## radium carbonate [P6₃mc]
r2SCAN meta-GGA results
volume of the conventional unit cell (Z = 2): 164.0 Å³
volume per atom: 16.40 Å³

## MgNiPt₂ [Cmmm]
r2SCAN meta-GGA results
volume of the conventional unit cell: 112.9 Å³
number of formula units Z: 2

## W4P4Se5S6 [P3]
r2SCAN+rVV10 results
volume of the conventional unit cell: 447.6 Å³
number of formula units Z: 1

## GeRu₂O₆ [P4̄2₁m]
r2SCAN meta-GGA results
volume of the conventional unit cell: 727.9 Å³
number of atoms in the cell: 72

## MgPt2In [P4/mmm]
HSE06 hybrid DFT results
volume of the conventional unit cell: 66.70 Å³
number of formula units Z: 1

## CaY₂Se₄ [Imma]
r2SCAN+rVV10 results
volume of the conventional unit cell: 780.7 Å³
number of atoms in the cell: 28
volume per atom: 27.88 Å³

## Zn₂STe [I4̄2d]
DFT (PBEsol) results
volume of the conventional unit cell: 371.5 Å³
number of formula units Z: 4

## AsNbO₄ [Cmmm]
SevenNet-l3i5 (machine-learned potential) results
volume of the conventional unit cell: 148.8 Å³
number of atoms in the cell: 12

## Hg₂ZnS₃ [Cmc2₁]
r2SCAN+rVV10 results
volume of the conventional unit cell (Z = 4): 558.2 Å³

## rhombohedral antimony(III) telluride [R3̄m]
optB86b-vdW results
volume of the conventional unit cell (hexagonal axes): 489.3 Å³
number of atoms in the cell: 15
volume per atom: 32.62 Å³

## NiAgCuAl [Pmmm]
PET-MAD-S 1.6 (machine-learned potential) results
volume of the conventional unit cell: 52.55 Å³
number of formula units Z: 1
volume per atom: 13.14 Å³

## Pd₂Se₃ [Cmcm]
r2SCAN+rVV10 results
volume of the conventional unit cell: 454.8 Å³
number of formula units Z: 4

## SrPdAuAs₂ [P4/nmm]
PET-MAD-S 1.6 (machine-learned potential) results
volume of the conventional unit cell: 209.0 Å³
number of atoms in the cell: 10

## Sr₄CdHgAs₄ [Cm]
r2SCAN meta-GGA results
volume of the conventional unit cell: 579.2 Å³
number of formula units Z: 2
volume per atom: 28.96 Å³

## Cu4TiSe4 [I-42m]
DFT-LDA results
volume of the conventional unit cell: 336.9 Å³
number of atoms in the cell: 18

## 1T-PdS2 [P-3m1]
rVV10 results
volume of the conventional unit cell: 54.81 Å³
number of atoms in the cell: 3